Simulation summary

compound & space group & method & remark & result \\
\hline
tetragonal CoNiCu$_{3}$ & No. 107 & r²SCAN & another spin order may be lower & magnetic moment 2.44 μB per formula unit \\
monoclinic GaVO$_{3}$ & No. 12 & r2SCAN+U & the magnetic order is undecided & total magnetic moment per formula unit 0.00 μB \\
TiCu3Si3 & P-1 & r²SCAN & - & total magnetic moment per formula unit 0.00 μB \\
tetragonal Cs$_{4}$HgBr$_{3}$ & No. 123 & r2SCAN+rVV10 & - & magnetic moment 0.00 μB/formula unit \\
cubic SrPd$_{3}$Se$_{4}$ & No. 223 & r²SCAN & - & total magnetic moment 0.00 μB/formula unit \\
monoclinic InAl$_{31}$Ge$_{16}$Te$_{16}$ & No. 3 & HSEsol & - & total magnetic moment per formula unit 0.00 μB \\
rhombohedral Co$_{2}$PtNi & No. 160 & GGA-PBEsol & another spin order may be lower & total magnetic moment 4.23 μB/formula unit \\
defect chalcopyrite zinc gallium telluride & No. 82 & r2SCAN+rVV10 & - & magnetic moment 0.00 μB/formula unit \\
hexagonal Zr$_{3}$Co$_{3}$Ge$_{2}$Si & No. 174 & GGA-PBEsol & another spin order may be lower & magnetic moment 0.58 μB per formula unit \\
orthorhombic Cr$_{2}$Fe & No. 63 & GGA-PBEsol & another spin order may be lower & total magnetic moment 1.57 μB/formula unit \\
rhombohedral TlCrS$_{2}$ & No. 160 & PW91 & - & magnetic moment 2.89 μB per formula unit \\
tetragonal Sr$_{2}$ZrRuO$_{6}$ & No. 123 & r2SCAN+rVV10 & doubtful; another spin order may be lower & total spin moment 2.19 μB/formula unit \\
hexagonal Ni$_{3}$In & No. 194 & r2SCAN+rVV10 & - & magnetic moment 0.00 μB/formula unit \\
triclinic SrGe$_{2}$O$_{5}$ & No. 2 & r²SCAN & - & net magnetic moment 0.00 μB/formula unit \\
monoclinic BaNi$_{3}$O$_{6}$ & No. 12 & r²SCAN & - & total spin moment per formula unit 0.00 μB \\
hexagonal Cs$_{3}$Co$_{2}$F$_{9}$ & No. 194 & r²SCAN & another spin order may be lower & net moment per formula unit 8.01 μB \\
cubic potassium manganese fluoride & - & GGA-PBE & not the ground state & magnetic moment 5.0 μB/formula unit \\
Ti2SiN4 & R-3 & r²SCAN & - & total magnetic moment 0.00 μB/formula unit \\
rhombohedral Mg$_{4}$Ag$_{3}$Sn & No. 166 & r²SCAN & - & total magnetic moment per formula unit 0.00 μB \\
tetragonal Co$_{8}$Pt$_{4}$Ge$_{5}$ & No. 87 & GGA-PBE & another spin order may be lower & total spin moment per formula unit 5.46 μB \\
Fe2PdZn & P4/mmm & GGA-PBE & not the ground state & total magnetization 0.00 μB per formula unit \\
monoclinic BaAg$_{2}$CuTe$_{3}$ & No. 12 & r²SCAN & - & net moment 0.00 μB/formula unit \\
RuIr3Co2 & P-1 & r²SCAN & not the ground state & total spin moment 4.83 μB per formula unit \\
tetragonal Pr$_{2}$Fe$_{2}$O$_{3}$Se$_{2}$ & No. 139 & HSE06 & other calculations of this phase find no net moment & magnetic moment 12.00 μB per formula unit \\
CsRbAs & Pmma & r2SCAN+rVV10 & - & total magnetic moment 0.3 μB/formula unit \\
trigonal Sr$_{2}$Ni$_{3}$Sb$_{2}$O$_{12}$ & No. 149 & r²SCAN & the magnetic order is undecided & total magnetic moment per formula unit 0.00 μB \\
ZnCr(BO3)2 & R-3 & r2SCAN+U & - & magnetic moment 2.0 μB/formula unit \\
tetragonal BaCrBeP$_{2}$ & No. 119 & r²SCAN & - & total spin moment per formula unit 0.00 μB \\
tetragonal Sr$_{2}$Pd$_{2}$H & No. 123 & GGA-PBEsol & - & net magnetic moment 0.00 μB/formula unit \\
orthorhombic AuScF$_{4}$ & No. 74 & r²SCAN & - & net magnetic moment 0.00 μB/formula unit \\
tetragonal Li$_{2}$Ru$_{6}$Ag$_{5}$Ge$_{2}$Si$_{3}$ & No. 123 & r²SCAN & - & total magnetization 0.00 μB per formula unit \\
tetragonal Rb$_{2}$NiBr$_{5}$ & No. 107 & LDA & - & net magnetic moment 1.00 μB/formula unit \\